DFT results

HSE06 run on CuMg₅O₆ [No. 12], (101̄) face, terminated by O over CuMg₅O₄, from the bulk band edges finished: surface ionization potential = 5.76 eV
HSE06 run on CdNaSb [No. 62], (001) face, terminated by Na over Sb, from the bulk band edges finished: surface ionization potential = 3.47 eV
HSE06 run on BaIrO₆Sb [No. 149], (101̄1) face, terminated by 2 O over Ir, from the bulk band edges finished: surface ionization potential = 6.68 eV
r2SCAN run on ZnSiS3 [P42/mnm], (101) surface finished: surface ionization potential = 6.60 eV
r²SCAN+rVV10 run on CdS₃Sn₂ [No. 44], nanosheet, 2 layers finished: surface ionization potential = 4.72 eV
r2SCAN run on N₄O₈Ta₄TiZr [No. 2], (121) face finished: surface ionization potential = 6.76 eV
HSE06 run on Cr₃F₈In₂ [No. 2], (121) face, terminated by 4 F over InCr, from the bulk band edges finished: surface ionization potential = 5.25 eV
r2SCAN run on GeO₅Pb₃ [No. 4], (101) face finished: surface ionization potential = 5.52 eV